First-principles data

Formula & Space group & Functional & Result \\
\hline
Sc6In2O & Fm-3m & PET-OMAD-S (machine-learned potential) & unit cell volume 700.1 Å³; number of formula units Z 4; volume per atom 19.45 Å³ \\
In4Ga2Al2Sb3As5 & Cm & PET-OMAD-S (machine-learned potential) & cell volume 885.1 Å³; number of formula units Z 2 \\
α-cesium lead iodide & Pm-3m & TPSS & unit cell volume (Z = 1) 263.9 Å³; volume per atom 52.77 Å³ \\
BaCdSi & P-6m2 & r²SCAN & unit-cell volume 90.00 Å³; number of atoms in the cell 3 \\
BaTiV2O8 & I-4m2 & SevenNet-l3i5 (machine-learned potential) & cell volume 341.3 Å³; number of formula units Z 2 \\
La3Cr4AmO12 & Pm & r2SCAN+U & cell volume 234.4 Å³; number of atoms in the cell 20; volume per atom 11.72 Å³ \\
WCuSi2 & P21 & r²SCAN & cell volume V (Z = 2) 107.8 Å³; volume per atom 13.47 Å³ \\
indium (In) & Cmce & GGA-PBEsol & conventional cell volume 226.6 Å³; number of atoms in the cell 8 \\
paraelectric barium aluminate & - & B1WC & unit cell volume (Z = 2) 204.1 Å³ \\
ordered Zr0.75Ti0.25Ru & Pmmm & r²SCAN & volume of the unit cell (8 atoms) 133.0 Å³ \\
GaSCl & P3m1 & rev-vdW-DF2 & volume of the conventional unit cell (Z = 1) 70.63 Å³ \\
CaNiIr & Imma & r²SCAN & unit cell volume 196.3 Å³; number of atoms in the cell 12 \\
Ti3ZnN & Pm-3m & r²SCAN & volume of the unit cell (5 atoms) 68.20 Å³ \\
W20AlSi9 & I422 & r²SCAN & cell volume 869.4 Å³; number of atoms in the cell 60 \\
Pd2TeSe & P-6m2 & GGA-PBEsol & unit-cell volume 279.9 Å³; number of formula units Z 3; volume per atom 23.33 Å³ \\
alpha-Al4SiC4 & - & PET-OMat-S (machine-learned potential) & cell volume (Z = 2) 205.1 Å³ \\